First-principles data

r²SCAN+rVV10 run on RbAgPaSe3 in Cmcm finished: energy above hull = 0.0 meV/atom, cohesive energy = 4.50 eV/atom, density = 6.36 g/cm³, formation energy with spin-orbit coupling = -1.331 eV/atom
r²SCAN + spin-orbit coupling run on NbAs2 in C2/m (remark: The undoped crystal's own electrons and holes change the coefficient by 10 μV/K or more up to 10²⁰ per cm³ at 300 K, up to 10²¹ at 600 K and up to 10²¹ at 900 K, and the second set's often at heavier doping and lower temperature too. Those values, of which some even have their sign reversed, hang on the overlap, and on giving electrons and holes the same relaxation time. r2SCAN can close a real gap. HSE06 gives these bands no gap) finished: undoped conductivity over relaxation time (300 K) = 21 ×10¹⁸ per Ω m s, undoped conductivity over relaxation time (600 K) = 28 ×10¹⁸ per Ω m s, undoped conductivity over relaxation time (900 K) = 37 ×10¹⁸ per Ω m s
DFT (r2SCAN) run on LiIO3 in Pna21, (110) surface, ending in O over I and O, from the bulk band edges finished: surface electron affinity = 1.8 eV
r²SCAN+rVV10 with HSE06 band edges run on InScSe2 in R3m, No. 160, indium-site praseodymium, under the most favorable growth conditions for the defect (remark: further charges may be stable) finished: formation energy with Fermi level at valence band top (charge +2) = 1.24 eV, formation energy with Fermi level at valence band top (charge 0) = 1.28 eV
DFT (r2SCAN) run on InTaO4 in I4_1md finished: elastic constant (C11) = 426 GPa, elastic constant (C12) = 28.6 GPa, elastic constant (C13) = 154 GPa, elastic constant (C33) = 395 GPa, elastic constant (C44) = 85.3 GPa, elastic constant (C66) = 25.9 GPa
DFT (r2SCAN) run on Ba4CuN3 in P-1 finished: formation energy = -0.5 eV per atom
r²SCAN+U run on CaNiSi2O6 in C2/c finished: magnetic moment = 0.0 μB per atom
DFT (r2SCAN) run on LaAl7 in Fm-3m finished: mean Bader basin volume (La) = 21.8 Å³, mean Bader basin volume (Al) = 18.9 Å³
DFT-PBEsol run on In2GaAlSb4 in P3m1 finished: formation energy = -0.1 eV per atom
DFT (r2SCAN) run on CaZn2Al in Cmcm finished: field gradient Vzz (Ca) = 0.87 ×10²¹ V/m², field gradient's asymmetry (Ca) = 0.59, quadrupole coupling size (Ca) = 0.856 MHz, highest NQR line (Ca) = 0.177 MHz, field gradient Vzz (Zn) = -2.11 ×10²¹ V/m², field gradient's asymmetry (Zn) = 0.11
r²SCAN+U run on K2SrUCl8 in P2/m finished: magnetisation = 0.056 T
PET-OMAD-S (machine-learned potential) run on BaSrAu4Ag2Zn4 in C2/m, P = 1.5 GPa finished: lowest optical phonon at the zone centre (negative if imaginary) = 43.76 cm⁻¹
DFT (r2SCAN) run on IrMoO6 in P2_1/c finished: sizes of spin moments (with spin-orbit coupling, Ir) = 0.50 μB
hybrid DFT (HSE06) run on RaCrF6 in R-3m, on the lattice of RaMoF6 finished: largest spin moment on one atom = 2.020 μB
r²SCAN+rVV10 run on Cs6Au2IBr3 in C2/m finished: energy above hull = 70 meV/atom, cohesive energy = 2.88 eV/atom, density = 4.47 g/cm³, formation energy with spin-orbit coupling = -1.342 eV/atom
DFT (r2SCAN) run on arsenopyrite-type FeAsTe finished: highest phonon frequency = 353 cm-1, highest longitudinal phonon frequency at gamma = 353 cm-1, mean phonon frequency = 204 cm-1, Debye temperature of the mean phonon frequency = 392 K, widest phonon gap = 13 cm-1, zero point energy = 38.0 meV/atom
DFT (r2SCAN) run on ThPb3 in Pm-3m finished: rms displacement along one axis at 0 K (Th) = 0.041 Å, rms displacement along one axis at 0 K (Pb) = 0.038 Å
r²SCAN+rVV10 run on a-As–Se (19 at.% As and 81 at.% Se) (remark: a learned potential made the glass) finished: harmonic heat capacity (100 K) = 0.229 J/(g K), harmonic heat capacity (150 K) = 0.268 J/(g K), harmonic heat capacity (200 K) = 0.288 J/(g K), harmonic heat capacity (250 K) = 0.298 J/(g K), harmonic heat capacity (300 K) = 0.304 J/(g K), harmonic heat capacity (400 K) = 0.310 J/(g K)
r²SCAN+rVV10 run on In3Bi in P4/mmm finished: absorption of a small sphere in water (400 to 700 nm) = 7.8 μm²/μm³, absorption of a small sphere in water (700 to 1350 nm) = 1.4 μm²/μm³
HSE06 + spin-orbit coupling run on stannite-type Ag2ZnSnS4, holes finished: Seebeck coefficient at 300 K (doping 1e+18 per cm³) = 562 μV/K, Seebeck coefficient at 300 K (doping 1e+19 per cm³) = 365 μV/K, Seebeck coefficient at 300 K (doping 1e+20 per cm³) = 179 μV/K, Seebeck coefficient at 300 K (doping 1e+21 per cm³) = 60 μV/K
DFT (r2SCAN) run on Ba2LaNbO6 in P2_1/c finished: energy above hull = 0.0 meV/atom, cohesive energy = 6.44 eV/atom, density = 6.18 g/cm³
r²SCAN+rVV10+SOC run on CaRhIn4 in Pmma, point defect Pb_In (next to 2 Ca, 8 In and 2 Rh), substitution level 1/16 finished: density of states within about 0.4 eV of the Fermi level = 0.239 states/eV per atom
DFT (r2SCAN) run on Sr2MnPd4As3 in P-4m2 finished: largest spin moment within a sphere = 4.14 μB
DFT (r2SCAN) run on Fe5Al3 in Cmmm finished: formation energy = -0.1 eV per atom
r²SCAN+rVV10 run on P6_3/mmc C(0001) on top of P-3m1 SnS2(0001) finished: shortest distance across = 3.41 Å, interface dipole = -1.04 eV
DFT (r2SCAN) run on Ti2Nb2Co in I4/mmm finished: absorption of a small sphere in water (400 to 700 nm) = 12 μm²/μm³, absorption of a small sphere in water (700 to 1350 nm) = 3.6 μm²/μm³
DFT (r2SCAN) run on Zr3NbBi in C2/m finished: unscreened plasma energy of free electrons = 2.58 eV, least unscreened plasma energy over polarisations = 2.06 eV, lowest plasmon = 17.09 eV, sunlight absorbed by an opaque piece = 42 %, daylight through a 10 nm film = 19 %, width of hyperbolic range = 0.00 eV
DFT (r2SCAN) run on BiAsO3 in P2_1/c finished: vibrational free energy (50 K) = 56 meV/atom, vibrational free energy (100 K) = 52 meV/atom, vibrational free energy (200 K) = 37 meV/atom, vibrational free energy (298 K) = 13 meV/atom, vibrational free energy (600 K) = -97 meV/atom, vibrational free energy (1000 K) = -299 meV/atom
DFT (LDA) run on BaAuZn2Si in I4mm, (100) surface, 8.8 Å film finished: work function = 3.7 eV
DFT (r2SCAN) run on ZrAuIn in F-43m finished: nearest neighbours (Au–In) = 2.80 Å, nearest neighbours (Zr–Au) = 2.80 Å
DFT (r2SCAN) run on Fe3Au8 in C2/m finished: density = 16.12 g/cm³, mean distance to the nearest neighbour = 2.774 Å, lattice constant a = 9.172 Å, lattice constant b = 3.979 Å, lattice constant c = 10.17 Å, β of the conventional cell = 104.6 °
rVV10 run on WVS4 in P-3m1 finished: lattice constant a = 3.213 Å, lattice constant c = 24.49 Å